formula, space group, theory, result
rhombohedral cesium germanium trichloride, #160, r2SCAN+rVV10, "maximum thickness-mode coupling k_t² for longitudinal bulk acoustic waves 9.8 %; maximum longitudinal piezoelectric strain coefficient 13.5 pC/N; e_33,max 0.51 C/m²; max. clamped-film piezoelectric constant e31,f 0.14 C/m²; piezoelectric voltage coefficient g_33 along the direction of its maximum 139.3 mV m/N; largest ratio of the squared effective piezoelectric coefficient e31,f to the absolute permittivity 0.2 GPa"
magnesium iodate, #4, r²SCAN, "maximum thickness-mode coupling k_t² for longitudinal bulk acoustic waves 42.4 %; maximum longitudinal piezoelectric strain coefficient 41.3 pC/N; e_33,max 1.24 C/m²; max. clamped-film piezoelectric constant e31,f 0.28 C/m²; piezoelectric voltage coefficient g_33 along the direction of its maximum 464.7 mV m/N; largest ratio of the squared effective piezoelectric coefficient e31,f to the absolute permittivity 0.9 GPa"
CaLaN2H, #160, r2SCAN+rVV10, "maximum thickness-mode coupling k_t² for longitudinal bulk acoustic waves 8.8 %; maximum longitudinal piezoelectric strain coefficient 26.8 pC/N; e_33,max 2.28 C/m²; max. clamped-film piezoelectric constant e31,f 2.74 C/m²; piezoelectric voltage coefficient g_33 along the direction of its maximum 63.0 mV m/N; largest ratio of the squared effective piezoelectric coefficient e31,f to the absolute permittivity 20.9 GPa"
ordered Zr0.5Ti0.5O2, #18, r²SCAN, "maximum thickness-mode coupling k_t² for longitudinal bulk acoustic waves 0.0 %; maximum longitudinal piezoelectric strain coefficient 0.6 pC/N; e_33,max 0.01 C/m²; max. clamped-film piezoelectric constant e31,f 0.65 C/m²; piezoelectric voltage coefficient g_33 along the direction of its maximum 1.0 mV m/N; largest ratio of the squared effective piezoelectric coefficient e31,f to the absolute permittivity 1.8 GPa"
RbNa2Nb3O9, #158, r2SCAN+rVV10, "maximum thickness-mode coupling k_t² for longitudinal bulk acoustic waves 49.1 %; maximum longitudinal piezoelectric strain coefficient 177.6 pC/N; e_33,max 6.96 C/m²; max. clamped-film piezoelectric constant e31,f 11.58 C/m²; piezoelectric voltage coefficient g_33 along the direction of its maximum 103.5 mV m/N; largest ratio of the squared effective piezoelectric coefficient e31,f to the absolute permittivity 98.4 GPa"
LiAgBr2, Pmn21, r²SCAN, "maximum thickness-mode coupling k_t² for longitudinal bulk acoustic waves 8.2 %; maximum longitudinal piezoelectric strain coefficient 34.8 pC/N; e_33,max 0.36 C/m²; piezoelectric voltage coefficient g_33 along the direction of its maximum 498.2 mV m/N; hydrostatic piezoelectric coefficient d_h 1.3 pC/N; largest shear component of the piezoelectric tensor d_ij 49.8 pC/N"
Na2MgSiS4, #82, r²SCAN, "maximum thickness-mode coupling k_t² for longitudinal bulk acoustic waves 7.3 %; e_33,max 0.56 C/m²; max. clamped-film piezoelectric constant e31,f 1.41 C/m²; largest ratio of the squared effective piezoelectric coefficient e31,f to the absolute permittivity 19.7 GPa; hydrostatic piezoelectric coefficient d_h 0.0 pC/N; maximum thickness-shear electromechanical coupling coefficient k² 38.1 %"
strontium magnesium fluoride, #36, r²SCAN, "maximum thickness-mode coupling k_t² for longitudinal bulk acoustic waves 6.6 %; e_33,max 0.87 C/m²; max. clamped-film piezoelectric constant e31,f 1.72 C/m²; largest ratio of the squared effective piezoelectric coefficient e31,f to the absolute permittivity 21.8 GPa; hydrostatic piezoelectric coefficient d_h 2.1 pC/N; lowest eigenvalue of the piezoelectric strain tensor d_3jk (field along polar axis 3) -2.1 pC/N"
alpha-quartz germania, #152, r²SCAN, "maximum thickness-mode coupling k_t² for longitudinal bulk acoustic waves 1.9 %; maximum longitudinal piezoelectric strain coefficient 6.5 pC/N; e_33,max 0.25 C/m²; max. clamped-film piezoelectric constant e31,f 0.44 C/m²; piezoelectric voltage coefficient g_33 along the direction of its maximum 116.2 mV m/N; largest ratio of the squared effective piezoelectric coefficient e31,f to the absolute permittivity 3.6 GPa"
K2NbO3F, #107, r2SCAN+rVV10, "maximum thickness-mode coupling k_t² for longitudinal bulk acoustic waves 4.8 %; maximum longitudinal piezoelectric strain coefficient 13.2 pC/N; e_33,max 0.57 C/m²; max. clamped-film piezoelectric constant e31,f 0.63 C/m²; piezoelectric voltage coefficient g_33 along the direction of its maximum 103.2 mV m/N; largest ratio of the squared effective piezoelectric coefficient e31,f to the absolute permittivity 1.9 GPa"
K2LiNbO4, #38, r²SCAN, "maximum thickness-mode coupling k_t² for longitudinal bulk acoustic waves 45.0 %; maximum longitudinal piezoelectric strain coefficient 62.9 pC/N; e_33,max 3.61 C/m²; max. clamped-film piezoelectric constant e31,f 2.78 C/m²; piezoelectric voltage coefficient g_33 along the direction of its maximum 143.1 mV m/N; largest ratio of the squared effective piezoelectric coefficient e31,f to the absolute permittivity 18.4 GPa"
β-mercury(II) iodate, -, r²SCAN, "maximum thickness-mode coupling k_t² for longitudinal bulk acoustic waves 27.2 %; maximum longitudinal piezoelectric strain coefficient 93.2 pC/N; e_33,max 1.10 C/m²; max. clamped-film piezoelectric constant e31,f 0.72 C/m²; piezoelectric voltage coefficient g_33 along the direction of its maximum 669.5 mV m/N; largest ratio of the squared effective piezoelectric coefficient e31,f to the absolute permittivity 4.2 GPa"
lead hafnate, #161, r²SCAN, "maximum thickness-mode coupling k_t² for longitudinal bulk acoustic waves 34.4 %; maximum longitudinal piezoelectric strain coefficient 46.3 pC/N; e_33,max 6.53 C/m²; max. clamped-film piezoelectric constant e31,f 2.74 C/m²; piezoelectric voltage coefficient g_33 along the direction of its maximum 56.5 mV m/N; largest ratio of the squared effective piezoelectric coefficient e31,f to the absolute permittivity 14.2 GPa"
La3O3(BO3), #36, r²SCAN, "maximum thickness-mode coupling k_t² for longitudinal bulk acoustic waves 0.3 %; maximum longitudinal piezoelectric strain coefficient 3.6 pC/N; e_33,max 0.30 C/m²; max. clamped-film piezoelectric constant e31,f 0.32 C/m²; piezoelectric voltage coefficient g_33 along the direction of its maximum 19.2 mV m/N; largest ratio of the squared effective piezoelectric coefficient e31,f to the absolute permittivity 0.6 GPa"
KGeBr3, R3c, r2SCAN+rVV10, "maximum thickness-mode coupling k_t² for longitudinal bulk acoustic waves 46.5 %; e_33,max 0.91 C/m²"
Ag2IF·H2O, P21, r2SCAN+rVV10, "maximum thickness-mode coupling k_t² for longitudinal bulk acoustic waves 0.8 %; maximum longitudinal piezoelectric strain coefficient 4.2 pC/N; e_33,max 0.23 C/m²; max. clamped-film piezoelectric constant e31,f 0.08 C/m²; piezoelectric voltage coefficient g_33 along the direction of its maximum 49.6 mV m/N; largest ratio of the squared effective piezoelectric coefficient e31,f to the absolute permittivity 0.1 GPa"